Compound, Space group, System, Theory, Remark, Result
V9Se8, P1, -, DFT-r2SCAN, -, largest spin moment within a sphere 1.94 μB
Sr8Fe2Ru2O13, C2/m, T/K = 600, r2SCAN+U, -, lattice thermal conductivity 2.2 W/(m K); isotopically pure lattice thermal conductivity 2.2 W/(m K); lattice thermal conductivity in 100 nm grains 1.9 W/(m K); lattice thermal diffusivity 0.81 mm²/s; isochoric heat capacity 2.68 MJ/(m³ K); heat capacity weighted anharmonic linewidth percent of frequency 5.6
CrAl, Fd-3m, "substitutional manganese on the chromium site (Mn_{Cr}), site fraction 1/16", PBEsol+DMFT, -, largest lasting moment of a d shell in the paramagnet 0.707 μB; largest instantaneous moment of a d shell 2.268 μB
Ba3O2Br2, C2/m, -, r2SCAN+SOC, -, r2SCAN gap with the coupling 2.91 eV
Bi2Mo3O12, P21/c, "(001) surface, ending in O over Bi (out of BiO), O (out of BiO), O, MoO2 and O", DFT-r2SCAN, -, empty surface states below conduction bottom 0.13 eV; tensile surface stress averaged over directions 0.4 N/m
Ba2Pd2Bi, C2/c, -, r2SCAN+rVV10, -, quadrupole coupling size (Pd) 237 MHz; highest NQR line (Pd) 68.6 MHz; field gradient Vzz (Bi) 35.6 ×10²¹ V/m²; field gradient's asymmetry (Bi) 0.41; quadrupole coupling size (Bi) 363 MHz; highest NQR line (Bi) 59.7 MHz
RaAm2Si2S8, Cc, -, r2SCAN+rVV10, -, energy above hull 18 meV/atom; cohesive energy 4.70 eV/atom; density 5.31 g/cm³; formation energy with spin-orbit coupling -1.550 eV/atom
Na5GeP3, P21/c, -, DFT-HSE06, -, net moment 0.0 μB per atom
Ta2VWN4, P3m1, -3.6% isotropic strain within the (0001) plane, DFT-r2SCAN, -, volume 10 Å³ per atom
Cu3Co4Ge2, P-3m1, -, PBEsol+DMFT, -, largest lasting moment of a d shell in the paramagnet 0.544 μB; largest instantaneous moment of a d shell 1.464 μB; mass enhancement of the quasiparticles 1.811
interface between Au and InGaAs2(001), -, -, r2SCAN with HSE06 band edges, this method failed a lab check: a barrier's change between two contacts on one III–V crystal; this method failed a lab check: a barrier's change between two nitrides or other such compounds on Si or Ge, electron barrier 0.137 eV; hole barrier 0.382 eV
Y6SbS4, Cmcm, -, DFT-r2SCAN, -, electrons outside the atoms per formula unit 0.17